{"formula": "Ga3PAsBi", "sg": "Imm2", "xc": "MS-PBEl", "conventional cell volume (Z = 2) [Å³]": 301.1}
{"formula": "Nb2VCr", "sg": "C2", "xc": "PET-OMat-S (machine-learned potential)", "remark": "doubtful", "conventional cell volume [Å³]": 123.8, "number of formula units Z": 2, "volume per atom [Å³]": 15.48}
{"formula": "PbSe (lead selenide)", "sg": "Cmcm", "xc": "rev-vdW-DF2", "conventional cell volume (Z = 4) [Å³]": 229.6}
{"formula": "W2TiVO8", "sg": "Cm", "xc": "MACE-MPA-0 (machine-learned potential)", "unit cell volume (Z = 2) [Å³]": 309.8}
{"formula": "SnF4 (tin(IV) fluoride)", "sg": "I4/mmm", "xc": "DFT (PBEsol)", "unit cell volume [Å³]": 138.0, "number of formula units Z": 2, "volume per atom [Å³]": 13.80}
{"formula": "Mg2LaZn3", "sg": "P6/mmm", "xc": "r2SCAN meta-GGA", "unit cell volume [Å³]": 122.1, "number of formula units Z": 1}
{"formula": "Hf4TaNb3O18", "sg": "P1", "xc": "r2SCAN+rVV10", "cell volume V [Å³]": 264.9, "number of formula units Z": 1}
{"formula": "La3In2Ga", "sg": "P-3m1", "xc": "optPBE-vdW", "unit cell volume (6 atoms) [Å³]": 179.6}
{"formula": "ordered Sr0.75Ca0.25ZrO3", "sg": "Pm", "xc": "r2SCAN meta-GGA", "volume of the unit cell (20 atoms) [Å³]": 274.0}
{"formula": "TiHf2NbO8", "sg": "P2", "xc": "DFT (PBEsol)", "cell volume (12 atoms) [Å³]": 156.1, "volume per atom [Å³]": 13.01}
{"formula": "Li3NbO3", "sg": "P63/mmc", "xc": "r2SCAN meta-GGA", "volume of the unit cell (14 atoms) [Å³]": 171.5}
{"formula": "In4Al2As3Bi3", "sg": "P3m1", "xc": "r2SCAN meta-GGA", "conventional cell volume [Å³]": 374.1, "number of atoms in the cell": 12}